First-principles data

At the PBE+D3(BJ) level, ZrCl4 [P2/c] shows a volume of the conventional unit cell (10 atoms) of 275.6 Å³.

According to DFT-PBEsol, InAlSb$_2$ [Pmn2$_1$] has a volume of the conventional unit cell of 253.4 Å³ and a number of formula units Z of 2.

According to DFT-r2SCAN, PdSi$_{64}$ [P$\bar{4}$3m] has a unit cell volume of 1299 Å³ and a number of formula units Z of 1.

At the DFT-PBEsol level, Hf2FeIr [P4/mmm] shows a unit cell volume (4 atoms) of 64.49 Å³.